First-principles data

tetragonal CoNiAu<sub>2</sub>Sn<sub>8</sub> in I4/mmm, tetragonal was studied in MACE-MPA-0 (machine-learned potential), where its unit cell volume (Z = 2) equals 560.7 Å³.
Within DFT-r2SCAN, Ca3AlP3 in Cmce is found to have a unit cell volume (Z = 8) of 1309 Å³ and a volume per atom of 23.38 Å³.
Within DFT-r2SCAN, monoclinic KBiGeO<sub>4</sub> in P2<sub>1</sub>/m, monoclinic is found to have a unit cell volume (Z = 2) of 250.2 Å³.
Within DFT-PBE, tetragonal ordered Ge<sub>0.5</sub>Si<sub>0.5</sub>O<sub>2</sub> in I4<sub>1</sub>/amd, tetragonal is found to have a unit cell volume (24 atoms) of 229.0 Å³.